First-principles data

formula  space group  method  remark  result
intermetallic CaTiIrGa  F-43m  r2SCAN+SOC  -  volume of the conventional unit cell 265.1 Å³; number of formula units Z 4
CsIF  I4/mmm  r2SCAN meta-GGA  -  cell volume V (12 atoms) 413.2 Å³
Ca2RuO5  Pna21  r2SCAN meta-GGA  -  cell volume (Z = 4) 395.5 Å³; volume per atom 12.36 Å³
intermetallic IrNi<sub>3</sub>  P4/mmm  DFT (PBEsol)  -  cell volume V 45.65 Å³; number of atoms in the cell 4; volume per atom 11.41 Å³
strontium samarium zirconium fluoride Sr<sub>3</sub>Sm<sub>2</sub>Zr<sub>4</sub>F<sub>28</sub>  Cm  PBE0  -  unit cell volume 1516 Å³; number of formula units Z 2
intermetallic BaMgGa  P4/nmm  DFT (PBEsol)  -  unit-cell volume (Z = 2) 176.2 Å³
Tl3U2NpS6  C2/m  r2SCAN+rVV10  -  volume of the conventional unit cell 647.3 Å³; number of formula units Z 2
cerium arsenide CeAs  Fm-3m  r2SCAN+U  -  unit-cell volume 229.8 Å³; number of atoms in the cell 8; volume per atom 28.73 Å³
Cs<sub>2</sub>CdF<sub>2</sub>Cl<sub>2</sub>  P4/mmm  r2SCAN+D3(BJ)  -  unit cell volume 197.7 Å³; number of atoms in the cell 7
sodium copper carbide NaCuC<sub>2</sub>  P4/mmm  HSE06 hybrid DFT  -  volume of the conventional unit cell 70.86 Å³; number of atoms in the cell 4
CdSbS<sub>2</sub>Br  C2/m  vdW-DF  -  unit-cell volume 539.9 Å³; number of formula units Z 4; volume per atom 26.99 Å³
MgZn<sub>3</sub>Si<sub>4</sub>As<sub>8</sub>  P1  PET-MAD-S 1.6 (machine-learned potential)  -  volume of the conventional unit cell 352.8 Å³; number of atoms in the cell 16
intermetallic Zr<sub>2</sub>Cu<sub>3</sub>  P4/nmm  r2SCAN meta-GGA  -  unit-cell volume 161.1 Å³; number of atoms in the cell 10; volume per atom 16.11 Å³
VZrCN  R-3m  r2SCAN meta-GGA  -  unit-cell volume (hexagonal axes, 24 atoms) 255.2 Å³
intermetallic Y<sub>4</sub>CoNi<sub>3</sub>Ga<sub>8</sub>  Cm  r2SCAN+rVV10  -  unit cell volume 542.6 Å³; number of atoms in the cell 32
red bronze KMo3O9  C2/m  PBE+U  -  conventional cell volume 783.1 Å³; number of formula units Z 4; volume per atom 15.06 Å³
CaFe2HfO6  R3  r2SCAN+rVV10  not the ground state  conventional cell volume (hexagonal axes, 30 atoms) 345.4 Å³
WMo<sub>4</sub>As<sub>4</sub>P  Cm  PET-MAD-S 1.6 (machine-learned potential)  -  cell volume 316.6 Å³; number of formula units Z 2
Mo2SiSe2S4  P-3m1  r2SCAN+rVV10  -  unit-cell volume 170.5 Å³; number of atoms in the cell 9
RhPd3Cu4  I4/mmm  r2SCAN meta-GGA  -  unit-cell volume 209.8 Å³; number of formula units Z 2
FeF3  R32  r2SCAN+U  -  volume of the unit cell (hexagonal axes, Z = 15) 870.0 Å³
GeSi<sub>3</sub>  R3m  PET-MAD-S 1.6 (machine-learned potential)  -  unit cell volume (hexagonal axes) 249.1 Å³; number of formula units Z 3
Au2AgSi  R-3m  HSE06 hybrid DFT  -  volume of the unit cell (hexagonal axes) 203.2 Å³; number of formula units Z 3; volume per atom 16.93 Å³
SiO<sub>2</sub>  P3<sub>1</sub>21  DFT-LDA  -  unit cell volume 110.9 Å³; number of formula units Z 3